{"formula": "tetragonal Y2Pd3PtAl4", "sg": "No. 115", "xc": "r2SCAN meta-GGA", "position of the reflectivity dip [nm]": 400, "reflectance R(λ_dip) [%]": 27}
{"formula": "tetragonal MoPd2Au", "sg": "No. 123", "xc": "r2SCAN meta-GGA", "position of the reflectivity dip [nm]": 580, "reflectance R(λ_dip) [%]": 55}